Calculated properties

HgZn₄Se₂Te₃ [#160], [11-20] axis strained uniaxially by +2.4% by r2SCAN meta-GGA (remark: without LO-TO splitting) => highest phonon wavenumber at q = 0 (without LO–TO splitting) 218 1/cm
BaLa₂(Te₃O₈)(TeO₃)₂ [#15] by r2SCAN meta-GGA (remark: without LO-TO splitting) => highest phonon wavenumber at q = 0 (without LO–TO splitting) 810 1/cm
TaV2W2Si10 [I4/mmm] by MACE-MPA-0 (machine-learned potential) (remark: without LO-TO splitting) => highest phonon wavenumber at q = 0 (without LO–TO splitting) 407 1/cm
CuAgAl₂S₂Se₂ [#1] by MACE-MPA-0 (machine-learned potential) (remark: without LO-TO splitting) => highest phonon wavenumber at q = 0 (without LO–TO splitting) 397 1/cm